Q: What does r2SCAN give for He in an interstitial position (Heᵢ) in Lu₂AgCuO₄ (space group No. 187) (remark: in a cell of 24 atoms)?
A: The binding energy of one added He atom is -0.82 eV and the volume that one added He atom takes up is 1.5 Å³.

Task: estimate the r2SCAN+rVV10 result for RbTl₂CaCl₅ (space group No. 71).
Answer: energy above hull 66 meV/atom, cohesive energy 3.53 eV/atom, density 4.05 g/cm³ and formation energy with spin-orbit coupling -1.902 eV/atom

Q: What does r2SCAN give for RbCeHgO₃ (space group No. 44)?
A: The formation energy is -2.29 eV per atom.

Q: What does r2SCAN give for Pt2AgZn (space group P4/mmm)?
A: The elastic constant (C11) is 293 GPa, the elastic constant (C12) is 106 GPa, the elastic constant (C13) is 156 GPa, the elastic constant (C33) is 211 GPa, the elastic constant (C44) is 69.0 GPa and the elastic constant (C66) is 38.9 GPa.